Simulation summary

monoclinic CsVHP3O10 in No. 15 by r2SCAN+U => E_f -2.43 eV atom⁻¹
monoclinic Zn2Sn2AsP3 in No. 5, phosphorus on the arsenic site (P_As), at the allowed chemical potentials that minimize its formation energy by r2SCAN with HSE06 band edges => ΔE_f(q = 0) with the Fermi energy at the VBM -0.04 eV
monoclinic Ba2Ti3Ir4O18 in No. 14 by r2SCAN shifted to the HSE06 gap => calculated energy difference ΔE (absorption onset minus band gap) 0.03 eV, energy at which direct absorption first reaches 10 per micrometre 1.65 eV, direct optical absorption coefficient α at λ = 589 nm 40 per μm, limiting efficiency of a 0.5-micrometre-thick solar cell based on the direct absorption spectrum 31.2 %
Pd5InAs in P4/mmm by r²SCAN => unscreened Drude plasma energy 3.29 eV, lowest bare plasma energy over all polarisations 3.09 eV, LSPR quality factor −ε′/ε″ (λ = 633 nm) 0.28, α_s (opaque sample) 36 %, daylight transmittance of a 10 nm film 20 %, spectral extent of optical hyperbolicity 0.00 eV
In0.1875Al0.125Ga0.6875As/Al0.4375Ga0.5625As0.3125P0.6875 on GaAs(001) by HSE06 + spin-orbit coupling => conduction band offset (Al0.4375Ga0.5625As0.3125P0.6875 relative to In0.1875Al0.125Ga0.6875As) 0.124 eV, valence band offset (In0.1875Al0.125Ga0.6875As relative to Al0.4375Ga0.5625As0.3125P0.6875) 0.467 eV, calculated bandgap of In0.1875Al0.125Ga0.6875As 1.23 eV, calculated bandgap of Al0.4375Ga0.5625As0.3125P0.6875 1.82 eV
I4/m Nb5Te4(110) on Pnma GeSe(100) by r2SCAN+rVV10 (remark: this method failed a lab check: work of separation) => W_sep 0.40 J m-2
monoclinic Y4N2S3 in No. 12 by r²SCAN => average net Bader charge per Y atom 2.01 e, average net Bader charge per N atom -1.84 e, average net Bader charge per S atom -1.45 e
orthorhombic MgB4 in No. 62 by r²SCAN => specific heat at constant volume at 298 K 1.01 kJ/(kg K)